Computed values

r²SCAN+rVV10 with HSE06 band edges run on Se2SrTe (#6) finished: n-type pinning energy below the conduction band minimum = 0.17 eV
r²SCAN+rVV10 run on CdSnTe4Tl2 (#121) finished: average on-site IFC (Tl) = 19 N/m, average on-site IFC (Cd) = 66 N/m, average on-site IFC (Sn) = 144 N/m, average on-site IFC (Te) = 75 N/m
r²SCAN run on FO2SrTi (#62) finished: net magnetic moment μ = 0.0 Bohr magnetons per atom
r²SCAN run on Cs4CdF6 (R-3c) finished: electric field gradient V_zz at Cd = 0.25 ×10²¹ V/m², asymmetry parameter of the electric field gradient at Cd = 0.00, electric field gradient V_zz at F = 4.84 ×10²¹ V/m², asymmetry parameter of the electric field gradient at F = 0.13
r²SCAN+rVV10 run on GaHf4Se8 (#166) finished: imaginary part of the interband dielectric function at 0.5 eV = 3.3, imaginary part of the interband dielectric function at 0.75 eV = 1.2, imaginary part of the interband dielectric function at 1 eV = 1.0, imaginary part of the interband dielectric function at 1.25 eV = 1.1, imaginary part of the interband dielectric function at 1.5 eV = 1.5, imaginary part of the interband dielectric function at 2 eV = 4.2
r²SCAN+rVV10 run on CuC5NH5Cl3 (#2) finished: electron density-of-states effective mass = 17 m₀, N_C (300 K) = 1.7e+21 per cm³, energy difference from the first conduction band to the next with the same spin = 0.14 eV, effective hole mass = 27 m₀, hole DOS effective mass = 15 m₀, effective DOS N_v (T = 300 K) = 1.4e+21 per cm³
r²SCAN+rVV10 run on FeRbSe2 (#15), at 300 kelvin finished: lattice thermal conductivity along the a axis within a single 100 nm grain = 0.83 W m-1 K-1, b-axis lattice thermal conductivity of a single 100 nm grain = 0.48 W m-1 K-1, lattice thermal conductivity along the c axis within a single 100 nm grain = 2.3 W m-1 K-1
r²SCAN+rVV10 run on Ba3Ag4As4 (Immm) finished: volume-normalized absorption cross section of a small nanosphere in water (400–700 nm) = 8.9 μm²/μm³, volume-normalized absorption cross section of a small nanosphere in water (700–1350 nm) = 3.2 μm²/μm³
r²SCAN+rVV10 run on P63/mmc Ru(0001) on Fm-3m Ir(111) finished: work of separation = 6.31 J m⁻², closest atomic contact across the interface = 2.66 Å, work function of Ru minus that of Ir = -0.512 eV
r²SCAN run on Ba2Ag6Zn3 (P-62m) finished: mean imaginary dielectric constant ε₂ due to interband transitions at wavelengths of 800 to 2500 nm = 34
r²SCAN with HSE06 band edges run on hexagonal gallium(III) sulfide, Cl atom occupying a S lattice site, Wyckoff site 6a, (x, y, z) = (0.01, 0.67, 0.71), atomic chemical potentials minimizing the defect formation energy finished: formation energy at the VBM for charge state +1 = -0.86 eV, formation energy at the VBM for charge state -1 = 3.47 eV, formation energy at the VBM for charge state -2 = 6.77 eV, formation energy at the VBM for charge state -3 = 9.87 eV
r²SCAN run on Ga3MgSr2 (#69) finished: formation energy = -0.4 eV per atom
GGA-PBEsol run on BaNiO3 (P63mc), +3% uniaxial strain along [11-20], other dimensions held finished: lowest Γ-point phonon frequency excluding acoustic modes (imaginary reported as negative) = 51.94 cm⁻¹
r²SCAN run on CuGe2LaPt (#119) finished: ρλ product along the least favorable axis = 16.9 ×10⁻¹⁶ Ω m²
r²SCAN run on AuInGa (F-43m) finished: imaginary part of the interband dielectric function at 0.5 eV = 59, imaginary part of the interband dielectric function at 0.75 eV = 38, imaginary part of the interband dielectric function at 1 eV = 32, imaginary part of the interband dielectric function at 1.25 eV = 24, imaginary part of the interband dielectric function at 1.5 eV = 19, imaginary part of the interband dielectric function at 2 eV = 33
r²SCAN+U run on Cl4I2K2U (#12) finished: μ_0M_s = 0.069 T